C2H6Cd [P2_1/c, No. 14]; PET-OMAD-S+D3(BJ) (machine-learned potential); unit cell volume (Z = 4) 336.0 Å³
K2TcFCl5 [I4mm]; SevenNet-0 (machine-learned potential); unit cell volume (Z = 2) 481.0 Å³; volume per atom 26.72 Å³
Cs2Rb3LiF6 [C2, No. 5]; r2SCAN; unit cell volume 543.1 Å³; number of atoms in the cell 24
Ge3Si3Sb8 [Pm]; LDA; unit cell volume 445.7 Å³; number of formula units Z 1
VAu [I4_1/amd, No. 141]; r2SCAN; unit cell volume (8 atoms) 128.6 Å³; volume per atom 16.07 Å³
PbZrO3 [P4mm]; PBE; unit cell volume (Z = 1) 74.87 Å³; volume per atom 14.97 Å³
CsRbGa2O4 [I-4]; LDA; unit cell volume (16 atoms) 262.5 Å³
Rb3Ag3Bi2 [R-3m, No. 166]; r2SCAN; unit cell volume (hexagonal axes) 843.8 Å³; number of formula units Z 3
wurtzite InN [P63mc]; PW91; unit cell volume 65.95 Å³; number of atoms in the cell 4
rock-salt InSe [Fm-3m]; TPSS; unit cell volume (Z = 4) 204.6 Å³
SnGeSe2 [Cm, No. 8]; PBEsol; unit cell volume 192.2 Å³; number of formula units Z 2
Pb2CdS3 [Immm]; PET-MAD-S 1.6 (machine-learned potential); unit cell volume (12 atoms) 294.2 Å³
ZrSSe [P3m1, No. 156]; LDA; unit cell volume (3 atoms) 67.15 Å³; volume per atom 22.38 Å³
PbGe4SiN8 [I-4, No. 82]; HSE06; unit cell volume (Z = 2) 329.6 Å³
MgRuGe [P4/nmm]; r2SCAN; unit cell volume 103.4 Å³; number of formula units Z 2
CuNbSe3 [C2/m, No. 12]; r2SCAN; unit cell volume 938.8 Å³; number of atoms in the cell 40; volume per atom 23.47 Å³
Dy2CuGe4O12 [P-1, No. 2]; r2SCAN; unit cell volume (19 atoms) 250.4 Å³
MoWRe2S4Te4 [Cm, No. 8]; HSE06+D3(BJ); unit cell volume 475.6 Å³; number of atoms in the cell 24
GePb2C2Sn [P3m1, No. 156]; r2SCAN-L; unit cell volume (6 atoms) 132.8 Å³
Ca2Sn2TeSeO12 [C2, No. 5]; MACE-MPA-0 (machine-learned potential); unit cell volume (Z = 2) 490.5 Å³
α-Ti [P63/mmc]; PBEsol; unit cell volume (2 atoms) 33.26 Å³
InAl4As4Sb [Imm2, No. 44]; PBEsol; unit cell volume 500.7 Å³; number of atoms in the cell 20; volume per atom 25.03 Å³
LaAcMg4 [F-43m]; r2SCAN; unit cell volume (Z = 4) 706.1 Å³; volume per atom 29.42 Å³
As [Pm-3m]; WC; unit cell volume 20.34 Å³; number of atoms in the cell 1